{"compound": "BaLaZn10", "space_group": "Pmmm", "method": "r2SCAN", "unit cell volume [Å³]": 224.5, "number of formula units Z": 1}
{"compound": "Al2NP", "space_group": "R3m", "method": "LDA", "unit cell volume (hexagonal axes) [Å³]": 176.5, "number of formula units Z": 3}
{"compound": "TiTaMoIr", "space_group": "F-43m", "method": "r2SCAN", "unit cell volume [Å³]": 250.7, "number of atoms in the cell": 16}
{"compound": "GaGe2P", "space_group": "Pmm2", "method": "HSE06", "unit cell volume (4 atoms) [Å³]": 87.16, "volume per atom [Å³]": 21.79}
{"compound": "La2Lu3Pd2Ag2", "space_group": "Cmmm", "method": "r2SCAN", "unit cell volume [Å³]": 455.0, "number of atoms in the cell": 18}
{"compound": "Sc4InN5", "space_group": "C2/m", "method": "PBEsol", "unit cell volume [Å³]": 228.6, "number of atoms in the cell": 20}
{"compound": "BiTe", "space_group": "P-3m1", "method": "PBE+D3(BJ)", "unit cell volume (Z = 6) [Å³]": 402.0}
{"compound": "Cs6Au3BrCl2", "space_group": "C2/m", "method": "r2SCAN+rVV10", "unit cell volume (Z = 2) [Å³]": 1067}
{"compound": "SrCaCd2", "space_group": "Fm-3m", "method": "optPBE-vdW", "unit cell volume [Å³]": 495.2, "number of formula units Z": 4, "volume per atom [Å³]": 30.95}
{"compound": "PbZn3Se3Te", "space_group": "P3m1", "method": "LDA", "unit cell volume (8 atoms) [Å³]": 203.7}
{"compound": "Ba2Ru3O10", "space_group": "C2/m", "method": "r2SCAN", "unit cell volume [Å³]": 778.8, "number of atoms in the cell": 60}
{"compound": "Na9TaV2Te12", "space_group": "P3m1", "method": "PBEsol", "unit cell volume [Å³]": 715.5, "number of atoms in the cell": 24, "volume per atom [Å³]": 29.81}